| Crystal | Space group | Theory | Remark | Result |
|---|---|---|---|---|
| PdN6H12O4 | C2/m | r2SCAN+rVV10 | - | unit cell volume 394.0 Å³; number of atoms in the cell 46 |
| Al1 Li1 Sc1 Sn1 | Pmmm | HSE12s | - | unit cell volume 76.19 Å³; number of atoms in the cell 4 |
| cuprous aluminum tetrabromide | I-4 | HSE06 | - | unit-cell volume (Z = 2) 387.5 Å³ |
| O6 Sr2 Ti1 Zr1 | I4/m | PET-OMat-S (machine-learned potential) | - | unit cell volume 264.1 Å³; number of formula units Z 2 |
| HfTaTc | Cmcm | PBEsol | - | volume of the conventional unit cell (12 atoms) 206.2 Å³ |
| Ni1 Ti3 V1 Zn1 | Imm2 | BEEF-vdW | - | unit-cell volume 360.0 Å³; number of atoms in the cell 24; volume per atom 15.00 Å³ |
| Ca1 Cr1 Mn1 P2 | I-4m2 | HSE06 | doubtful: it relaxed to a cell whose proportions differ from the given one's by over 8% | cell volume V 176.8 Å³; number of formula units Z 2; volume per atom 17.68 Å³ |
| B1 K3 S3 | P21/c | r2SCAN | - | unit cell volume (28 atoms) 739.8 Å³ |
| H1 Mg4 Y4 | P4/mmm | r2SCAN | - | unit cell volume (9 atoms) 218.7 Å³ |
| C1 Na4 O6 Zr1 | C2 | PET-MAD-S 1.6 (machine-learned potential) | - | conventional cell volume 337.6 Å³; number of formula units Z 2 |
| Ca1 S1 Se1 Zn1 | P3m1 | PBEsol | - | volume of the conventional unit cell 207.7 Å³; number of atoms in the cell 8; volume per atom 25.96 Å³ |
| Ca5 Mg1 | P4/mmm | OFR2 | - | unit cell volume (Z = 1) 226.4 Å³ |